MgNiN (space group P4_2/mmc, No. 131)
functional: a learned potential, quasi-harmonic to first order, on a structure that the potential relaxed and DFT didn't
coefficient of linear thermal expansion parallel to c at 300 K (machine learning force field): 17.0 ppm/K

Sc3Mo2Sn3Si (space group P63/mcm)
functional: a learned potential, quasi-harmonic to first order, on a structure that the potential relaxed and DFT didn't
coefficient of linear thermal expansion parallel to c at 300 K (machine learning force field): 10.1 ppm/K

MgPd6SnB (space group F-43m, No. 216)
functional: a learned potential, quasi-harmonic to first order, on a structure that the potential relaxed and DFT didn't
coefficient of linear thermal expansion parallel to c at 300 K (machine learning force field): 11.5 ppm/K

La2Ir3Ge4 (space group Cmcm)
functional: a learned potential, quasi-harmonic to first order, on a structure that the potential relaxed and DFT didn't
coefficient of linear thermal expansion parallel to c at 300 K (machine learning force field): 7.9 ppm/K